{"formula": "lead ytterbium fluoride PbYbF6", "sg": "C2/m", "xc": "r²SCAN", "energy above the hull (EAH) [meV/atom]": 128, "atomisation energy per atom [eV atom⁻¹]": 4.35, "crystal density [g/cm3]": 5.25, "E_form (SOC) [eV atom⁻¹]": -3.061}
{"formula": "silver hafnium bromide Ag2HfBr6", "sg": "P-31m", "xc": "rVV10", "average volume per atom [Å3/atom]": 29}
{"formula": "Ba4F4Na4S3Se", "sg": "I4mm", "xc": "HSE06", "average volume per atom [Å3/atom]": 23}
{"formula": "cesium potassium fluoride Cs2KF4", "sg": "I4/mmm", "xc": "HSE06", "calculated band-gap energy [eV]": 0.0}